Calculated properties

Calculations on tetragonal CaMg2Zn3 (space group P4/mmm) with HSE yield a unit cell volume (6 atoms) of 122.0 Å³.

With r²SCAN, we obtain for Cu2GeSe3 (space group Pmm2) a volume of the conventional unit cell of 262.3 Å³ and a number of formula units Z of 2.

Calculations on monoclinic NaAgCuAuS2 (space group Cc) with r²SCAN yield a unit cell volume of 487.2 Å³ and a number of formula units Z of 4.

With r²SCAN+rVV10, we obtain for Rb2CaSnF6 (space group Fm-3m) a cell volume (Z = 4) of 751.6 Å³.

Calculations on triclinic KAuS2O8 (space group P-1) with GGA-PBEsol yield a unit cell volume of 173.1 Å³, a number of formula units Z of 1 and a volume per atom of 14.43 Å³.

With GGA-PBEsol, we obtain for rhombohedral Sc2YSe (space group R3m) a cell volume (hexagonal axes, 12 atoms) of 292.4 Å³ and a volume per atom of 24.37 Å³.

With r²SCAN, we obtain for orthorhombic Ag6Zn5Ga (space group Cmmm) a volume of the conventional unit cell (24 atoms) of 375.8 Å³.

Calculations on C4H21NO6 (space group P21/m) with optB88-vdW yield a unit-cell volume (Z = 2) of 488.2 Å³.